crystal & symmetry & system & functional & WF [eV] \\
\hline
Mg3NiSi3 & C2/m, #12 & (1 0 -1) slab, no spin & r²SCAN & 3.86 \\
SrPtGe & P213, #198 & (1 1 1) slab, outermost layer Pt, subsurface 3 Ge & r²SCAN & 4.05 \\
Zr4N3 & C2/m, #12 & (3 1 -1) slab, outermost layer Zr4N3, subsurface Zr4N3 & r²SCAN & 2.79 \\
ZnMoN2 & P63mc, #186 & (10-11) slab, outermost layer Mo, subsurface Zn & r²SCAN & 4.10 \\